Simulation summary

| Compound | Symmetry | Method | Vibrational free energy (50 K) [meV/atom] | Vibrational free energy (100 K) [meV/atom] | Vibrational free energy (200 K) [meV/atom] | Vibrational free energy (298 K) [meV/atom] | Vibrational free energy (600 K) [meV/atom] | Vibrational free energy (1000 K) [meV/atom] |
|---|---|---|---|---|---|---|---|---|
| InSb2Se3 | P-3m1 | r2SCAN+rVV10 | 19 | 12 | -17 | -58 | -226 | -510 |